DFT results

| compound | symmetry | theory | result |
|---|---|---|---|
| CoCuO₃ | R3̄, rhombohedral | r²SCAN | cell volume V (hexagonal axes, 30 atoms) 268.6 Å³ |
| FeGa2Al | P-421m | r²SCAN | cell volume V (16 atoms) 246.7 Å³ |